Computed values

Cr2MoCN2 in P63mc / r²SCAN / total magnetic moment 0.00 μB per formula unit
ScRh3H2 in R-3m / r²SCAN / total magnetic moment 0.00 μB per formula unit
Mn5Rh6Al in Immm / r²SCAN / total magnetic moment 0.00 μB per formula unit
Ti2Ge2O7 in C2/m / AM05 / total magnetic moment 0.31 μB per formula unit
V8Ge2C3N3 in P-3m1 / r²SCAN / total magnetic moment 0.00 μB per formula unit
delafossite copper(I) ferrite / r²SCAN+U+rVV10 / total magnetic moment 0.00 μB per formula unit
LiCo2Ga3O8 in Pmna / PBE+U / total magnetic moment 0.00 μB per formula unit
Ba3Sr6Zn in P-3m1 / r²SCAN / total magnetic moment 0.00 μB per formula unit
Co2Cu in I4/mcm / PBEsol (remark: another spin order may be lower) / total magnetic moment 3.30 μB per formula unit
Pu2Au2In in P4/mbm / HSE06 (remark: not the ground state) / total magnetic moment 10.8 μB per formula unit
NiMnCr2O6 in R3 / r²SCAN (remark: the magnetic order is undecided) / total magnetic moment 0.00 μB per formula unit
Gd2HfS5 in Pnma / r²SCAN / total magnetic moment 0.00 μB per formula unit
Mn2RuZnC in P4/mmm / SCAN (remark: not the ground state) / total magnetic moment 6.51 μB per formula unit
Mg3ZnPo4 in P-43m / r²SCAN+rVV10 / total magnetic moment 0.00 μB per formula unit
MnCuS2 in R-3m / PBEsol (remark: another spin order may be lower) / total magnetic moment 2.03 μB per formula unit
Ga8SbAs7 in F-43m / HSE06 / total magnetic moment 0.00 μB per formula unit
PaRu2In in Fm-3m / r²SCAN+rVV10 / total magnetic moment 0.00 μB per formula unit
CaLa9Cr5Ti5O30 in P1 / r²SCAN+U / total magnetic moment 1.0 μB per formula unit
Ti3MoN5 in Cmcm / r²SCAN / total magnetic moment 0.00 μB per formula unit
Cr4Cu2CN in Pmm2 / PBEsol / total magnetic moment 0.10 μB per formula unit
Tl3YI6 in R3 / r²SCAN+rVV10 / total magnetic moment 0.00 μB per formula unit
lithium metaphosphate in P64 / r²SCAN+rVV10 / total magnetic moment 0.00 μB per formula unit
PrIrPt in Imma / r²SCAN (remark: another spin order may be lower) / total magnetic moment 2.25 μB per formula unit
BaLaFe2O6 in R32 / HSE06 (remark: another spin order may be lower) / total magnetic moment 9.0 μB per formula unit
NH4HPI3 in P-1 / PBE+D3 / total magnetic moment 0.00 μB per formula unit
ZrCuHg in Pnma / r²SCAN / total magnetic moment 0.00 μB per formula unit
Nb3S4 in P63/m / B3LYP / total magnetic moment 0.00 μB per formula unit
Mn2FePd6 in Fmmm / r²SCAN (remark: not the ground state) / total magnetic moment 13.30 μB per formula unit
gadolinium iridate in Fd-3m / r²SCAN / total magnetic moment 16.00 μB per formula unit
Co2Ag2CuNi in C2/m / HSEsol (remark: another spin order may be lower) / total magnetic moment 4.82 μB per formula unit
NpNiGa5 in P4/mmm / r²SCAN / total magnetic moment 0.00 μB per formula unit
Zr2FeCo in P4/mmm / PBEsol / total magnetic moment 0.78 μB per formula unit